DFT results

1. tetragonal TaPt$_{9}$Cu$_{2}$ in P4/mmm: r2SCAN meta-GGA formation energy relative to the convex hull 26 meV atom⁻¹, cohesion energy 5.93 eV/atom, DOS at E$_{F}$ 1.06 per eV per atom, unrenormalised electronic heat capacity coefficient 29.9 mJ/(mol K²), crystal density 19.26 g/cc, formation energy with SOC -0.345 eV/atom
2. MgPt3Sn5 in C2/c: r2SCAN meta-GGA formation energy relative to the convex hull 0.0 meV atom⁻¹, cohesion energy 4.47 eV/atom, DOS at E$_{F}$ 0.33 per eV per atom, unrenormalised electronic heat capacity coefficient 6.93 mJ/(mol K²), crystal density 10.16 g/cc, formation energy with SOC -0.554 eV/atom